Calculated properties

- trigonal AuSc18Ga5O36 in P-3, no. 147: HSE06 magnetic moment per atom 0.0 μB per atom